{"compound": "niobium dioxide (NbO₂)", "space_group": "Fmm2, No. 42", "method": "rVV10", "cell volume (12 atoms) [Å³]": 153.0, "volume per atom [Å³]": 12.75}
{"compound": "Li1 Nb1 Os1 Sn1", "space_group": "F-43m, No. 216", "method": "optB88-vdW", "cell volume [Å³]": 258.7, "number of formula units Z": 4, "volume per atom [Å³]": 16.17}
{"compound": "TaRu2", "space_group": "Cmmm", "method": "r2SCAN meta-GGA", "cell volume [Å³]": 179.4, "number of formula units Z": 4}
{"compound": "Co2 Cs2 O5 Rb2", "space_group": "C2/c, No. 15", "method": "PBE+U", "cell volume [Å³]": 953.0, "number of formula units Z": 4}